First-principles data

Ba2Au3Ge5 [Ibam] was studied in PBEsol, quasi-harmonic to first order, at constant pressure, with the electrons' part, if any, where its heat capacity at constant pressure at 300 K by PBEsol equals 253 J/(mol K).